First-principles data

Crystal; Space group; Case; Theory; Remark; RPBE energy of N2 fragments coadsorbed on neighboring sites [eV]
ThNi2Si2; I4/mmm; (103) face; RPBE; on (103), nearest to Si; -0.83